Calculated properties

| crystal | space group | functional | remark | result |
|---|---|---|---|---|
| ordered Ta0.5Nb0.5RhPtZn | #21 | PBEsol | - | unit-cell volume 234.1 Å³; number of atoms in the cell 16 |
| YSc5P6 | #12 | PBEsol | - | unit-cell volume (24 atoms) 449.0 Å³; volume per atom 18.71 Å³ |
| Ag5Si | #38 | PET-MAD-S 1.6 (machine-learned potential) | - | unit-cell volume 202.8 Å³; number of atoms in the cell 12 |
| MgZr | Pm-3m | r2SCAN | - | unit-cell volume 43.66 Å³; number of atoms in the cell 2 |
| NbSiC2 | #186 | PBE | - | unit-cell volume 99.64 Å³; number of formula units Z 2 |
| Ti4WRu3 | I4/mmm | r2SCAN | - | unit-cell volume 236.1 Å³; number of formula units Z 2 |
| C14H4S12 | P-1 | HSE06+D3 | - | unit-cell volume (30 atoms) 485.2 Å³ |
| SnSi4CGe4 | #119 | PBEsol | - | unit-cell volume 396.2 Å³; number of atoms in the cell 20 |
| PbCdSe2 | P-6m2 | rev-vdW-DF2 | - | unit-cell volume 278.9 Å³; number of formula units Z 2 |
| Rb2CdBr4 | #139 | MACE-MPA-0 (machine-learned potential) | - | unit-cell volume 549.8 Å³; number of atoms in the cell 14 |
| ordered Ta0.25Nb0.75As | #8 | r2SCAN | - | unit-cell volume 280.6 Å³; number of atoms in the cell 16; volume per atom 17.54 Å³ |
| K2GeTeO6 | #146 | r2SCAN | - | unit-cell volume (hexagonal axes) 427.2 Å³; number of formula units Z 3 |
| TiWO5 | #38 | PET-OMAD-S (machine-learned potential) | - | unit-cell volume 180.5 Å³; number of formula units Z 2 |
| RbCaF3 | #123 | HSE06 | - | unit-cell volume 87.50 Å³; number of atoms in the cell 5 |
| Be2SiO4 | I-42d | r2SCAN | - | unit-cell volume (28 atoms) 227.1 Å³; volume per atom 8.110 Å³ |
| Zr2VCu3 | #123 | PBEsol | - | unit-cell volume (Z = 1) 91.36 Å³ |
| AlNbO4 | I-4m2 | PBEsol | - | unit-cell volume 136.9 Å³; number of formula units Z 2 |
| NiAgAl2 | Fm-3m | r2SCAN+rVV10 | - | unit-cell volume 219.6 Å³; number of atoms in the cell 16 |
| Li3MgLa2Pd4 | #21 | r2SCAN | - | unit-cell volume 401.6 Å³; number of atoms in the cell 20 |
| RbAlC2O6 | #148 | optB86b-vdW | - | unit-cell volume (hexagonal axes, Z = 3) 365.1 Å³; volume per atom 12.17 Å³ |
| InAsO4 | P3121 | HSE06 | - | unit-cell volume 290.9 Å³; number of atoms in the cell 18 |
| AlN | #194 | optB88-vdW | - | unit-cell volume (4 atoms) 59.99 Å³; volume per atom 15.00 Å³ |
| Fe7Rh4Ni3 | #6 | PBEsol | - | unit-cell volume (14 atoms) 164.9 Å³ |
| Nb2Au | P-1 | PBEsol | - | unit-cell volume 104.3 Å³; number of atoms in the cell 6 |
| MnU2N3 | #71 | r2SCAN | - | unit-cell volume (Z = 2) 155.3 Å³ |
| MnAlSi | #139 | HSE12s | - | unit-cell volume 157.4 Å³; number of formula units Z 4 |
| Ag2MoO4 | #2 | r2SCAN | - | unit-cell volume (28 atoms) 398.4 Å³ |
| MgSe | I-43m | HSE06 | - | unit-cell volume 527.6 Å³; number of atoms in the cell 16; volume per atom 32.97 Å³ |
| InTe | #166 | r2SCAN+D4+SOC | - | unit-cell volume (hexagonal axes) 437.8 Å³; number of atoms in the cell 12 |
| ZnCo3Te4O12 | #2 | r2SCAN | not the ground state | unit-cell volume (20 atoms) 241.4 Å³; volume per atom 12.07 Å³ |
| Sr3Sc2HfO9 | #164 | MACE-MPA-0 (machine-learned potential) | - | unit-cell volume 211.9 Å³; number of formula units Z 1 |
| Cu2C2N2TeSe | #156 | MACE-MPA-0 (machine-learned potential) | - | unit-cell volume 348.1 Å³; number of formula units Z 2 |